First-principles data

With r2SCAN+U, we obtain for Cs2Cu3NiF10 [P-1, #2] an E_above_hull of 0.0 meV/atom and a ρ of 4.78 g/cm³.
With r²SCAN, we obtain for the (001) surface of Ba2Nb5O9 [P4/mmm] a γ_surf of 1.1 J m⁻².
Calculations on Gd2Pd2O5 [P42/m, #84] (at 600 K) with r²SCAN yield a frequency below which phonons contribute 50% of κ_L in 100 nm grains of 61 1/cm and a frequency below which phonons contribute 90% of κ_L in 100 nm grains of 298 1/cm.
With PBEsol, we obtain for Li2NbVS4 [P-6m2, #187] (remark: doubtful; without LO-TO splitting) a highest optical phonon frequency at Γ of 460 1/cm.
Calculations on an aluminum antisite on the gallium site (Al_Ga) in Cu3GaAl2Se6 [C2, #5] (in the growth that favours it most) with r2SCAN with HSE06 band edges yield a formation energy (E_F = E_g/2) of -0.02 eV.
With HSE06, we obtain for the (0001) Sr3(BO3)P surface [P63/mmc, #194] (top layer half a plane of P, then Sr, from the bulk band edges) a surface ionization potential of 5.7 eV.
Calculations on the inner-shell 4d electrons of Yb atoms in filled skutterudite YbFe4Sb12 (reference: fcc ytterbium, in space group 225) with r²SCAN yield a core-electron binding energy shift (ΔCEBE) of 0.26 eV, an initial-state BE shift of -0.03 eV and a screening contribution to ΔE_B of 0.29 eV.
Calculations on CaTiO3 (calcium titanium trioxide) [R3c, #161] with PBEsol (remark: without LO-TO splitting) yield a highest optical phonon frequency at Γ of 815 1/cm.
Calculations on Ba3Ca3Ag4 [Amm2, #38] with r²SCAN yield a bandwidth of hyperbolic dispersion of 0.00 eV and an avg. Im ε_inter for λ from 800 to 2500 nm of 35.
With r²SCAN, we obtain for the (10-1) surface of KBiO(SO4) [P-1] a γ_surf of 0.2 J m⁻².
With r2SCAN+rVV10, we obtain for AcSbBr6 [C2/m, #12] an effective hole mass for density of states calculations of 1.6 mₑ, a hole effective density of states (Nv) at room temperature of 4.9e+19 cm^-3 and an energy offset between the first and second valence bands of 0.70 eV.
Calculations on TaMoPt2 [I4/mmm] with r²SCAN yield a Ta-site field-gradient asymmetry parameter of 0.00 and a Mo-site field-gradient asymmetry parameter of 0.00.
With r²SCAN, we obtain for CsLaTaNbO7 [Cm] a signed distance to the hull of all other phases (positive above) of 0 meV/atom.
With PBEsol, we obtain for Pb4HgSe5 [I4/mmm, #139] a mean atomic volume of 27 Å3/atom.
With r2SCAN with HSE06 band edges, we obtain for a lanthanum dopant on a strontium site (La_Sr) in tetragonal strontium magnesium molybdenum oxide (in the growth that favours it most) (remark: further charges may be stable; Its formation energy is below zero at every Fermi level, so either the crystal takes up this defect in bulk, or a competing phase that would limit it isn't listed) a formation energy (E_F = E_g/2) of -1.47 eV.
With r²SCAN, we obtain for CaYNi [Cmcm, #63] (remark: metallic, and in good metals electrons carry most of the heat) a bulk-to-shear modulus ratio of 2.02, a longitudinal elastic wave velocity (v_l) of 4.04 km/s, a sound velocity v_T (shear mode) of 2.21 km/s, an average acoustic velocity of 2.46 km/s, a Debye characteristic temperature of 244 K and a minimum lattice thermal conductivity κ_min of 0.52 W/m-K.